Computed values

1. monoclinic WTaAl₆ [C2/m, no. 12]: DFT-HSE06 density of states within about 0.2 eV of the Fermi level 0.322 states/eV per atom
2. tetragonal ZrTa₅Si₄ [P4/m, no. 83]: optPBE-vdW density of states within about 0.2 eV of the Fermi level 0.526 states/eV per atom
3. monoclinic Zr₂CoNi [P2₁/m, no. 11]: DFT-PBEsol density of states within about 0.2 eV of the Fermi level 0.840 states/eV per atom, shear modulus (Hill average) 36.82 GPa, Young's modulus (Hill average) 102.3 GPa, Poisson's ratio (Hill average) 0.390, longitudinal speed of sound in a polycrystal 5.093 km/s, transverse speed of sound in a polycrystal 2.166 km/s
4. tetragonal FeZn₂ [I4/mmm, no. 139], (110) slab, 5.5 Å film: DFT-r2SCAN density of states within about 0.2 eV of the Fermi level 0.514 states/eV per atom, largest spin moment on one atom 2.924 μB